Crystal & Symmetry & Theory & Remark & Net magnetic moment [μB/formula unit] \\
\hline
CaAu₃Ta₆Nb₅O₃₀ & R3 & DFT (r2SCAN) & - & 0.00 \\
InGa₄ & Imma & DFT (r2SCAN) & - & 0.00 \\
SrFe₂S₃ & Pmc2₁ & DFT (r2SCAN) & - & 0.00 \\
RbVBr₃ & P6₃/mmc & DFT (r2SCAN) & other calculations of this phase find no net moment & 3.0 \\